{"formula": "hexagonal Ge₂Ni₃Zn", "sg": "P6/mmm", "case": "spin-orbit: if heavy", "xc": "r2SCAN", "phonon-limited resistivity at 300 K along the most conductive direction (r2SCAN, with any spin-orbit correction) [μΩ cm]": 5.92, "resistivity along the most resistive direction divided by that along the least resistive (r²SCAN, any spin-orbit correction included)": 6.95, "phonon contribution to the resistivity at 77 K from Ziman's formula with the r2SCAN functional and any spin-orbit coupling (SOC) correction [μΩ cm]": 2.10, "phonon-limited TCR at 300 K (r2SCAN, including any SOC correction) [% per K]": 0.364, "Drude relaxation time at 300 K (r2SCAN, with any spin-orbit correction) [fs]": 13.3, "bare plasma frequency from the r2SCAN functional, after any correction for spin-orbit effects [eV]": 5.16}
{"formula": "MnP-type AsRh", "xc": "r2SCAN", "phonon-limited resistivity at 300 K along the most conductive direction (r2SCAN, with any spin-orbit correction) [μΩ cm]": 40.69}
{"formula": "tetragonal La₃N₆V₂", "sg": "I4/mmm", "xc": "r2SCAN", "phonon-limited resistivity at 300 K along the most conductive direction (r2SCAN, with any spin-orbit correction) [μΩ cm]": 50.50}
{"formula": "hexagonal OTi", "sg": "P6̄2m", "xc": "r2SCAN", "phonon-limited resistivity at 300 K along the most conductive direction (r2SCAN, with any spin-orbit correction) [μΩ cm]": 23.90}
{"formula": "orthorhombic BeOZr₃", "sg": "Cmcm", "xc": "r2SCAN", "phonon-limited resistivity at 300 K along the most conductive direction (r2SCAN, with any spin-orbit correction) [μΩ cm]": 38.36}
{"formula": "TiV2GaC2", "sg": "P63/mmc", "xc": "r2SCAN", "phonon-limited resistivity at 300 K along the most conductive direction (r2SCAN, with any spin-orbit correction) [μΩ cm]": 17.12}